Hf2VS3Te3 in Cm, No. 8; vdW-DF (remark: doubtful); cell volume V: 487.1 Å³; number of atoms in the cell: 18
ZnTe (zinc telluride) in F-43m, No. 216; GGA-PBEsol; cell volume V: 223.1 Å³; number of atoms in the cell: 8
HgInF5 in Cmcm, No. 63; PET-MAD-S 1.6 (machine-learned potential); cell volume V (Z = 4): 404.8 Å³
TiPtSi2 in Pmn21; rVV10; cell volume V: 118.6 Å³; number of formula units Z: 2
NbNO in I41md, No. 109; r²SCAN; cell volume V (Z = 4): 158.0 Å³; volume per atom: 13.16 Å³
Ga3Al2P4Bi in R3m; optPBE-vdW; cell volume V (hexagonal axes, 30 atoms): 697.0 Å³
MgCdSTe in P3m1, No. 156; GGA-PBE; cell volume V (4 atoms): 119.2 Å³
rock-salt YAs in Fm-3m; SevenNet-l3i5 (machine-learned potential); cell volume V (Z = 4): 199.0 Å³; volume per atom: 24.88 Å³